compound & space group & method & result \\
\hline
orthorhombic Y₂Ni₂Ag₃ & Cmmm & r²SCAN & energy above hull 40 meV/atom; cohesive energy 4.01 eV/atom; states at Fermi level 0.49 per eV per atom; unenhanced Sommerfeld coefficient 8.05 mJ/(mol K²); density 7.78 g/cm³ \\
NiSn with Zn on 1 of 10 Sn sites & - & r²SCAN & volume change on forming from the elements -9.00 %; heat of formation -0.224 eV/atom; energy above competing phases 0.048 eV/atom \\
La6CoNi3 & P21/c & r²SCAN & energy above hull 85 meV/atom; cohesive energy 4.33 eV/atom; states at Fermi level 0.91 per eV per atom; unenhanced Sommerfeld coefficient 21.5 mJ/(mol K²); density 6.57 g/cm³ \\
orthorhombic In₃Sn₄Bi & Pmn2₁ & r²SCAN & energy above hull 108 meV/atom; cohesive energy 2.73 eV/atom; states at Fermi level 0.46 per eV per atom; unenhanced Sommerfeld coefficient 8.72 mJ/(mol K²); density 7.46 g/cm³; formation energy with spin-orbit coupling 0.090 eV/atom \\